DFT results

r2SCAN+U gives orthorhombic Sr4MnTaO8 in Cmmm, No. 65 a theoretical least direct gap of 1.41 eV and a theoretical band gap with spin-orbit coupling of 1.02 eV.
r²SCAN predicts that triclinic Lu3Y13O24 in P1, No. 1 has a static dielectric constant of 12.8.
r2SCANh predicts that C6N6O3 in P21 (+0.75% biaxial strain in the (001) plane) has a theoretical smallest direct gap of 3.764 eV.
r2SCAN+rVV10 shifted to the HSE06 gap predicts that monoclinic Cs2TlPaS4 in P2/m, No. 10 has a theoretical onset above band gap of 0.58 eV, an onset of direct absorption at 10 per μm of 3.21 eV, a direct absorption at 589 nm of 0.00 per μm and an efficiency of an ideal solar cell 0.5 μm thick by direct absorption of 8.2 %.
SevenNet-0 (machine-learned potential) predicts that trigonal ScAgSe2 in P3m1, No. 156 has a volume of 24.4 Å³ per atom.
rVV10 gives triclinic C6H3I2NSe3 in P-1, No. 2 (remark: doubtful: the gap is so narrow that the bands may be inverted) an electron effective mass of 0.71 electron masses.
r2SCAN with HSE06 band edges predicts that the point defect Si_{i} in parawollastonite (calcium metasilicate) in P2_1/c, No. 14 has an emission width at 300 K (electron capture at charge +4) of 0.80 eV.
DD-RSH-CAM gives O vacancy in CuInW2O8 in C2/c (site 8f at 0.13 0.32 0.1) (remark: further charges may be stable) a transition level above valence band (+2/+1) of 0.70 eV, a transition level below conduction band (+2/+1) of 1.82 eV, a transition level above valence band (+1/0) of 1.54 eV and a transition level below conduction band (+1/0) of 0.97 eV.
r²SCAN predicts that the point defect V_{N}^0 in orthorhombic zinc silicon nitride in Pna2_1, No. 33 (4a site (0.06, 0.6, 0.35), N-rich conditions) has a formation energy of 5.37 eV.
r²SCAN predicts that HoN in Fm-3m (at 300 K) has a lattice thermal conductivity of 22 W/(m K), an isotopically pure lattice thermal conductivity of 22 W/(m K), a lattice thermal conductivity in 100 nm grains of 15 W/(m K), a lattice thermal diffusivity of 9.2 mm²/s, an isochoric heat capacity of 2.44 MJ/(m³ K) and a heat capacity weighted anharmonic linewidth percent of frequency of 1.6.
r2SCAN shifted to the HSE06 gap predicts that orthorhombic AuInGeS3 in Cmcm, No. 63 has a theoretical onset above band gap of 0.25 eV, an onset of direct absorption at 10 per μm of 2.44 eV, a direct absorption at 589 nm of 2.3 per μm and an efficiency of an ideal solar cell 0.5 μm thick by direct absorption of 24.9 %.
r2SCAN with HSE06 band edges gives the point defect V_{Hf} in tetragonal Hf2Pd2AlSb in I-42d, No. 122 (growth conditions most conducive to defect formation) (remark: further charges may be stable) a formation energy with Fermi level at valence band top (charge 0) of 3.90 eV, a formation energy with Fermi level at valence band top (charge -1) of 4.16 eV, a formation energy with Fermi level at valence band top (charge -2) of 4.38 eV, a formation energy with Fermi level at valence band top (charge -3) of 4.95 eV and a formation energy with Fermi level at valence band top (charge -4) of 5.70 eV.